Computed values

MgLu2CeN4 (Cmmm) by HSE06 hybrid DFT -> bulk modulus K at the HSE06 level 166 GPa, shear modulus (HSE06) 107 GPa, Young's modulus E from the HSE06 hybrid functional 265 GPa